Calculated properties

r2SCAN+U predicts that AlCrSnO6 (P42nm) has a μ0M of 0.13 T and a P(EF) of 100 %.

r2SCAN predicts that YRh5P2 (Immm) has an energy width ΔE of the hyperbolic window of 0.00 eV and an average interband ε₂ between 800 and 2500 nm of 38.

HSE06 with r2SCAN's spin-orbit shift gives a bilayer with WSi2N4 on top of Sb2Te2Se a theoretical band gap of Sb2Te2Se of 0.762 eV and a theoretical band gap of WSi2N4 of 2.730 eV.

HSE06 predicts that the P–Al complex (P(Si)–Al(Si)) in zircon-type HfO4Si (remark: Al_Si–P_Si(-4) has rearranged away from the named sites; some electrons of Al_Si–P_Si(-4) may be the host's own) has a metastable trap level Et − Ev (3−/4−) of 6.03 eV and a metastable trap depth Ec − Et (3−/4−) of 1.21 eV.

r2SCAN+rVV10 predicts that rubidium thallium scandium bromide (Rb2TlScBr6) (R-3, No. 148) has an E_above_hull of 34 meV/atom, a cohesive energy per atom of 3.49 eV/atom, a density of 4.19 g/cm³ and a heat of formation with spin-orbit effects included of -1.757 eV/atom.

rev-vdW-DF2 gives C10H10At2N2Pd (C2/m) a theoretical smallest direct gap of 1.469 eV.

r2SCAN gives HfTi2Ta intermetallic (P4/mmm, No. 123) an electronic density of states at the Fermi level N(EF) of 0.91 per eV per atom.

r2SCAN+rVV10 gives Sn(CH3)2(SCN)2 (Pmmn, No. 59) a Bader partial charge averaged over Sn sites of 1.91 e, a Bader partial charge averaged over C sites of 0.04 e, a Bader partial charge averaged over N sites of -1.51 e, a Bader partial charge averaged over H sites of 0.07 e and a Bader partial charge averaged over S sites of 0.27 e.

r2SCAN predicts that scandium silver silicide (Sc2AgSi3) (Fmmm, No. 69) has a CIE 1976 lightness of 77, a redness (a*) of 0.00, a CIELAB b* of 2 and a CIELAB chroma C* of 2.

r2SCAN gives barium scandium aluminum oxide (Ba2ScAlO5) (Cm, No. 8) a Ba 5p orbital occupancy per atom of 5.9, a barium 5p band centre (filled states only, valence band top at zero) of -11.13 eV, a Sc 3d orbital occupancy per atom of 1.3, a scandium 3d band centre (filled states only, valence band top at zero) of -2.42 eV, an Al 3p orbital occupancy per atom of 0.7 and an aluminum 3p band centre (filled states only, valence band top at zero) of -3.11 eV.

r2SCAN+rVV10 gives neodymium rhodium bromide (Nd4RhBr5) (C2/m, No. 12) a dNN(Nd–Rh) of 2.76 Å and a dNN(Nd–Br) of 2.99 Å.

r2SCAN with spin–orbit coupling predicts that electron transport in wurtzite AsGa (P6_3mc, No. 186) has a S (300 K, doping 1e+18 cm⁻³) of -172 μV/K, a S (300 K, doping 1e+19 cm⁻³) of -106 μV/K and a S (300 K, doping 1e+20 cm⁻³) of -63 μV/K.